DFT results

compound & space group & case & theory & theoretical E_gap [eV] & expt. \\
\hline
B₂NP & No. 31 & (100) surface, d_slab = 7.2 Å & GW (G0W0@PBEsol) & 3.0 & - \\
Cs₅NpO₅ & No. 12 & - & r2SCAN+U & 0.0 & - \\
Cs₆AgCl₅ & No. 12 & - & HSE06 & 3.2 & - \\
BaSrGeO₄ & No. 11 & - & HSE06 & 5.5 & - \\
BeZn₃SeTe₃ & No. 25 & - & HSE06 & 2.2 & - \\
Y4MgCu5 & P4/mmm & - & r2SCAN & 0.0 & - \\
Mg₃Pt₂ZnSi₂ & No. 156 & - & HISS+SOC & 0.0 & - \\
Ti₄CoSe₈ & No. 12 & in the Ti₄CoS₈ lattice & PBEsol+DMFT & 0.0 & - \\
Au₂SiS₃ & No. 14 & - & TASK & 2.6 & - \\
Ga₂Al₄N₃As₃ & No. 8 & - & HSE06 & 0.0 & - \\
Ti₃Sn & No. 221 & under biaxial strain of +1.6% in the (001) plane, other dimensions fixed & HSE12s & 0.0 & - \\
SrSnOTe & Pbcm & - & HSE06 & 1.8 & - \\
CdAu₄Ge₂S₇ & No. 9 & - & HSE06 & 2.2 & - \\
ZnAl₂SnAs₄ & No. 121 & - & HSE06 & 1.6 & - \\
Fe₃Rh₂ & No. 139 & - & HSE06 & 0.0 & - \\
CdBe3Se4 & Pmn21 & - & HSE06 & 3.6 & - \\
tantalum mononitride & No. 194 & - & HSE06 & 0.0 & TaN (ε, hexagonal, P-62m): band gap = 0 eV (a metal, no gap) \\
K2BaHgBi2 & Pmc21 & - & HSE06 & 0.0 & - \\
Bi2GeO5 & Cmc21 & - & evGW@r2SCAN & 4.0 & Bi2GeO5 (orthorhombic, Cmc21): optical gap = 3.35 eV (powder, nanostructure, from absorption edge near 370 nm, nanosheet microflowers, UV-vis diffuse reflectance) \\
La₃AuAl₃ & No. 12 & - & r2SCAN & 0.0 & - \\
InP₂S₆ & No. 146 & - & HSE06 & 0.0 & - \\
Zr₆AuBi & No. 139 & - & r2SCAN & 0.0 & - \\
RaV12S16 & Cm & - & r2SCAN & 0.5 & - \\
BaCdS₂ & No. 62 & - & r2SCAN+rVV10 & 2.1 & - \\